DFT results

formula  symmetry  system  method  remark  result  measured
Ba$_{2}$Mg$_{6}$In$_{3}$  P-62m  -  r2SCAN  -  Drude plasma frequency 3.18 eV; RMS Fermi velocity 4.35 ×10⁵ m/s; ρλ 22.6 ×10⁻¹⁶ Ω m²; ω$_{p}$,min 2.34 eV; largest principal plasma frequency 4.41 eV; electrical resistivity times electron mean free path (ρ·λ) for transport along the best axis 12.1 ×10⁻¹⁶ Ω m²  -
Cd$_{4}$OS$_{3}$  Pmn2$_{1}$  ε_[100] = -3%, uniaxial  PBEsol+D3  -  theoretical E$_{gap}$ 0.58 eV  -
La$_{6}$Zn$_{5}$Si  Cmmm  -  r2SCAN  -  density of states at the Fermi energy 0.83 per eV per atom  -
LaMg$_{7}$Al$_{5}$  Imm2  -  r2SCAN  -  mean atoms-in-molecules (AIM) basin volume for La 27.0 Å3; mean atoms-in-molecules (AIM) basin volume for Al 34.6 Å3  -
Ba$_{2}$PtZnC$_{6}$  P-6m2  -  r2SCAN+rVV10  -  volume per atom 16.1 Å³/atom  -
manganese disulfide  P-3m1  +2.4% (0001) biaxial strain  rev-vdW-DF2  -  D(E) averaged from about 0.2 eV below to about 0.2 eV above E$_{F}$ 0.463 states/eV per atom; mean Fermi velocity ⟨v$_{F}$⟩ 2.283 10⁵ m/s; spin polarisation near the Fermi level -60.02 %; largest on-site spin moment 2.831 Bohr magnetons; E$_{MAE}$ (easy axis > 0) -0.023 meV atom⁻¹; magnetocrystalline anisotropy energy density (positive for an easy axis) -0.214 MJ/m³  unstrained MnS2 (pyrite, Pa-3): ordered moment 5 μB (for Mn)
RhIr$_{2}$Pt  Pmm2  -  r2SCAN  -  CIELAB lightness 91; redness (a*) 1; b* value 1; C*$_{ab}$ 1  -
MgFeSiO$_{4}$ olivine  -  T = 300 K  r2SCAN+U  -  phonon thermal conductivity (κ$_{ph}$) 6.6 W/mK; isotope-pure lattice thermal conductivity (LTC) 6.7 W/mK; κ$_{ph}$ with boundary scattering for 100 nm grains 4.6 W/mK; lattice thermal diffusivity (D$_{lat}$) 2.4 mm²/s; isochoric heat capacity per unit volume 2.72 MJ/(m³ K); heat-capacity-weighted mean anharmonic linewidth relative to frequency (%) 2.1  -
silicon(111) with a Zr$_{5}$Si$_{3}$ overlayer, with segregated P  -  -  r2SCAN  -  γ$_{int}$ 0.20 J m⁻²  -
Ba$_{2}$MgC$_{6}$O$_{6}$N$_{6}$  R-3  -  r2SCAN  -  ΔE(VB1–VB2) 0.01 eV  -
Sr$_{4}$Mg$_{3}$F$_{14}$  P-62m  -  r2SCAN  -  slope of E$_{g}$ versus pressure 69.9 meV/GPa; theoretical band-gap deformation potential dE_g/d ln V -5.55 eV; theoretical derivative of the smallest direct gap with respect to ln V -5.55 eV; bulk modulus B 79.4 GPa  -
Ta$_{4}$NbB$_{6}$  Cmmm  -  r2SCAN  -  CIELAB lightness 78; redness (a*) 0.00; b* value 5; C*$_{ab}$ 5  -
BaV$_{2}$O$_{6}$·H$_{2}$O  P2$_{1}$2$_{1}$2$_{1}$  -  PBE0  -  compression modulus 29 GPa  -
strontium azide  Fddd  -  r2SCAN  -  ion-clamped dielectric constant 2.84  -
CaZrN$_{2}$  R-3m  -  HSE06  -  theoretical lowest direct bandgap 2.13 eV; theoretical SOC-corrected band gap 1.38 eV; density ρ 5.02 g/cm³; energy above the convex hull of competing phases -152 meV atom⁻¹  -
CeSbTe  Pnma  -  r2SCAN+rVV10  -  distance to the convex hull 0.0 meV atom⁻¹; cohesion energy 4.61 eV/atom; density ρ 7.19 g/cm³; heat of formation with spin-orbit effects included -1.387 eV/atom  -
Nb$_{5}$Al  Cmmm  -  r2SCAN  -  unit cell dimension a 4.504 Å; b-axis lattice constant 13.68 Å; unit cell dimension c 3.438 Å; density ρ 7.707 g/cm³; nearest-neighbor distance averaged over all atoms 2.809 Å  -
HfTiSi  P4/nmm  ε_[110] = +0.8%, uniaxial  HSE06  without LO-TO splitting  ω$_{max}$(Γ) 365 cm-1  -
GdY$_{7}$O$_{12}$  I2$_{1}$2$_{1}$2$_{1}$  -  r2SCAN  -  magnetic moment 0.35 μB/atom  -
Cs$_{2}$SiH$_{6}$ (110)  Fm-3m  11.8 Å thick film  N12  -  surface ionization energy 3.95 eV  -
Ni2MnSe3  P21/m  -  r2SCAN+rVV10  -  mean Bader charge on nickel atoms 0.30 e; mean Bader charge on manganese atoms 1.04 e; mean Bader charge on selenium atoms -0.55 e  -
Ti$_{2}$Ni$_{2}$SnSb  I-42d  -  r2SCAN  without LO-TO splitting  ω$_{max}$(Γ) 263 cm-1  -
Fe$_{2}$Pd$_{9}$Sn  P4/mmm  -  r2SCAN  -  magnetization 0.58 T; electron spin polarisation at ε$_{F}$ -25 %  -
fergusonite lutetium tantalate  C2/c  -  r2SCAN  -  F$_{vib}$ including zero-point energy at 50 K 67 meV atom⁻¹; F$_{vib}$ including zero-point energy at 100 K 65 meV atom⁻¹; F$_{vib}$ including zero-point energy at 200 K 55 meV atom⁻¹; F$_{vib}$ including zero-point energy at 298 K 38 meV atom⁻¹; F$_{vib}$ including zero-point energy at 600 K -51 meV atom⁻¹; F$_{vib}$ including zero-point energy at 1000 K -224 meV atom⁻¹  -